Simulation summary

formula & symmetry & method & result \\
\hline
AgAu7Ga2Sn2 & I4/mmm & r²SCAN & DOS at E$_F$ with SOC 0.31 per eV per atom \\
C$_{13}$H$_{15}$Cl$_2$NO & #4 & r²SCAN+rVV10 & average volume per atom 9.6 Å^3/atom \\